Simulation summary

compound & method & remark & result \\
\hline
Bi$_2$Ti$_4$O$_{11}$ (201) with an Au (111) overlayer & r²SCAN+rVV10 & this method failed a lab check: work of separation & work of separation 0.63 J/m² \\
cubic TaN (100) with a Cu$_3$Sn (001) overlayer & r²SCAN+rVV10 & - & work of separation 1.36 J/m²; shortest distance across 2.27 Å; contact potential 1.52 eV \\